{"compound": "Se2SiTeY4", "space_group": "P2/m", "method": "r²SCAN+rVV10", "partial DOS of Y 4d states at E_F per eV and Y atom": 0.54, "partial DOS of Si 3p states at E_F per eV and Si atom": 0.10, "partial DOS of Te 5s states at E_F per eV and Te atom": 0.003, "partial DOS of Te 5p states at E_F per eV and Te atom": 0.071, "partial DOS of Se 4p states at E_F per eV and Se atom": 0.064}